Computed values

Within r²SCAN, hexagonal Zr5AgSb3 in P6_3/mcm, No. 193 is found to have an electrons per atom (filled shells, Zr 4d) of 3.3, a band centre from the Fermi level (filled shells, Zr 4d) of -2.03 eV, an electrons per atom (filled shells, Ag 4d) of 9.7, a band centre from the Fermi level (filled shells, Ag 4d) of -5.57 eV, an electrons per atom (filled shells, Sb 5s) of 1.5 and a band centre from the Fermi level (filled shells, Sb 5s) of -10.34 eV.